- tetragonal Co2Ir3 in I4/mmm, tetragonal: PBEsol+SOC density of states N(E) averaged over approximately EF ± 0.2 eV 1.293 states/eV per atom, max. atomic spin moment ms 1.070 Bohr magnetons, maximum absolute local orbital moment 0.074 Bohr magnetons
- Pd3In in Fm-3m: optB86b-vdW density of states N(E) averaged over approximately EF ± 0.2 eV 0.405 states/eV per atom, average vF 6.629 10⁵ m/s
- Ti3Ru2Ga in P4/mmm: AM05 density of states N(E) averaged over approximately EF ± 0.2 eV 0.667 states/eV per atom
- rhombohedral Al3CoTa2 in R-3m, rhombohedral: WC density of states N(E) averaged over approximately EF ± 0.2 eV 0.801 states/eV per atom